Simulation summary

monoclinic Mo$_{3}$Si$_{5}$Ge (space group C2, monoclinic); PET-MAD-S 1.6 (machine-learned potential); conventional cell volume (18 atoms): 243.9 Å³
tetragonal ReCaBa$_{2}$O$_{6}$ (space group I4/m, tetragonal); GGA-PBEsol; conventional cell volume: 287.2 Å³; number of atoms in the cell: 20; volume per atom: 14.36 Å³
tetragonal Co$_{8}$Nb (space group I4/mmm, tetragonal); r²SCAN; conventional cell volume (Z = 2): 206.3 Å³; volume per atom: 11.46 Å³
hexagonal RuWB$_{4}$ (space group P$\bar{6}$m2, hexagonal); r²SCAN; conventional cell volume (6 atoms): 55.26 Å³
HgS (space group P63mc); CHGNet 0.3.0 (machine-learned potential); conventional cell volume: 216.0 Å³; number of formula units Z: 4; volume per atom: 27.00 Å³
tetragonal Ga$_{3}$LaMg$_{4}$ (space group P4/mmm, tetragonal); LDA; conventional cell volume (8 atoms): 170.8 Å³
orthorhombic PtCdCuO$_{4}$ (space group Imma, orthorhombic); r2SCAN+U; conventional cell volume: 343.0 Å³; number of formula units Z: 4
tetragonal PtLiH (space group P4/mmm, tetragonal); r2SCAN+SOC; conventional cell volume (Z = 1): 30.46 Å³
monoclinic V$_{4}$LiO$_{4}$F (space group P2$_{1}$/m, monoclinic); r2SCAN+rVV10; conventional cell volume: 188.8 Å³; number of atoms in the cell: 20
AlB2-type CrB2 (space group P6/mmm); rev-vdW-DF2; conventional cell volume (3 atoms): 22.89 Å³; volume per atom: 7.630 Å³
perovskite AlTi$_{3}$N; PET-OMat-S (machine-learned potential); conventional cell volume: 70.40 Å³; number of formula units Z: 1
tetragonal AlKGeO$_{4}$ (space group I$\bar{4}$, tetragonal); r²SCAN; conventional cell volume: 225.0 Å³; number of formula units Z: 2; volume per atom: 16.07 Å³
ScGa2Al2 (space group I4/mmm); GGA-PBEsol (remark: doubtful: two programs disagree under PBEsol); conventional cell volume (10 atoms): 176.9 Å³
rhombohedral AlGa$_{4}$P$_{2}$Sb$_{3}$ (space group R3m, rhombohedral); PW91; conventional cell volume (hexagonal axes, 30 atoms): 798.9 Å³; volume per atom: 26.63 Å³
ZrCu3 (space group P63/mmc); optB86b-vdW; conventional cell volume (Z = 2): 116.2 Å³
rocksalt sodium chloride (space group Fm$\bar{3}$m, cubic); GGA-PBEsol; conventional cell volume: 177.3 Å³; number of atoms in the cell: 8; volume per atom: 22.16 Å³
monoclinic Zr$_{2}$Se$_{3}$Te (space group Cm, monoclinic); r2SCAN+D3(BJ); conventional cell volume: 651.0 Å³; number of formula units Z: 4
orthorhombic AlCo$_{2}$La$_{2}$C (space group Immm, orthorhombic); r²SCAN; conventional cell volume (Z = 2): 230.2 Å³; volume per atom: 19.18 Å³
orthorhombic SnSi$_{7}$ (space group Pmm2, orthorhombic); LDA; conventional cell volume: 167.7 Å³; number of atoms in the cell: 8
hexagonal LaSr (space group P$\bar{6}$m2, hexagonal); PET-MAD-S 1.6 (machine-learned potential); conventional cell volume (Z = 1): 85.15 Å³
orthorhombic GaScMg (space group Pnma, orthorhombic); PET-OMat-S (machine-learned potential); conventional cell volume: 243.1 Å³; number of atoms in the cell: 12
rhombohedral AgCu$_{2}$Hf$_{3}$S$_{8}$ (space group R$\bar{3}$m, rhombohedral); HSE; conventional cell volume (hexagonal axes): 858.8 Å³; number of formula units Z: 3
orthorhombic Ti$_{2}$ScN$_{3}$ (space group Immm, orthorhombic); r²SCAN; conventional cell volume (12 atoms): 120.1 Å³; volume per atom: 10.01 Å³
orthorhombic PdCaGe$_{2}$ (space group Cmcm, orthorhombic); r²SCAN; conventional cell volume (Z = 4): 322.7 Å³